According to DFT-PBEsol, V5Ge in Cmmm (remark: doubtful: the average over energy may be far from the value at the Fermi level itself, and can even change the other way) has a DOS within ~0.2 eV of EF of 0.915 states/eV per atom.
At the optB88-vdW level, MgLaCu2 in Fm-3m (+3.6% biaxial strain in the (111) plane) shows a DOS within ~0.2 eV of EF of 0.719 states/eV per atom, a Fermi velocity averaged over the Fermi surface of 4.122 10⁵ m/s and an avg. in-plane stress (+ = tension) of 2.956 GPa.
At the DFT-HSE06 level, Al2Mg6Sr in P4/mmm, tetragonal shows a DOS within ~0.2 eV of EF of 0.311 states/eV per atom.
At the HISS level, MnAu2 in I4/mmm shows a DOS within ~0.2 eV of EF of 0.296 states/eV per atom, a spin polarization ratio near the Fermi energy of -21.16 %, a G_VRH of 30.02 GPa, an aggregate Young's modulus Y (VRH) of 82.81 GPa, a C11 of 119.4 GPa and a C12 of 112.3 GPa.
According to r²SCAN+rVV10, CGePb2 in R3m, rhombohedral (under uniaxial strain of +1.5% in the [0001] direction) has a DOS within ~0.2 eV of EF of 0.242 states/eV per atom and a Fermi velocity averaged over the Fermi surface of 5.830 10⁵ m/s.
According to mTASK, AlAu3 in Immm, orthorhombic has a DOS within ~0.2 eV of EF of 0.216 states/eV per atom and a Fermi velocity averaged over the Fermi surface of 10.46 10⁵ m/s.
According to DFT (LDA), IrMn5 in Amm2, orthorhombic has a DOS within ~0.2 eV of EF of 1.156 states/eV per atom.
At the DFT-PBEsol level, C2HfNb2Ta in P3m1, trigonal (in the unit cell of TiTaNb2C2) shows a DOS within ~0.2 eV of EF of 0.634 states/eV per atom, a direction-averaged ωp of 3.270 eV, an in-plane Drude plasma frequency of 3.416 eV, a bare c-axis plasma frequency ωp,c of 2.958 eV, a ρ × λ (directional average) of 15.08 10⁻¹⁶ Ω m² and a basal-plane resistivity scaling figure of merit (ρ0λ) of 14.05 10⁻¹⁶ Ω m².
At the DFT-PBEsol level, the Fe2Si(11-20) surface in P-3m1, trigonal (d_slab = 7.8 Å) shows a DOS within ~0.2 eV of EF of 0.958 states/eV per atom, a spin polarization ratio near the Fermi energy of -4.97 % and a maximum local spin moment of 2.470 μ_B.
According to r²SCAN+rVV10, Al4Sr in I4/mmm, tetragonal (in the unit cell of SrMg4) has a DOS within ~0.2 eV of EF of 0.546 states/eV per atom.
At the WC level, CSnY2 in P63/mmc, hexagonal shows a DOS within ~0.2 eV of EF of 0.373 states/eV per atom.
According to DFT-r2SCAN, GaPt5 in C2/m, monoclinic has a DOS within ~0.2 eV of EF of 0.840 states/eV per atom.